Computed values

* CrTeSe<sub>4</sub> (P2/c, #13): r²SCAN+rVV10 interlayer slip barrier per unit area 2.67 meV/Å^2, interlayer sliding barrier (at the harder gap if there are two) 2.67 meV/Å^2
* Cs<sub>2</sub>SCl<sub>4</sub>IBr (I4mm, #107): PBEsol volume per atom 31.3 Å^3/atom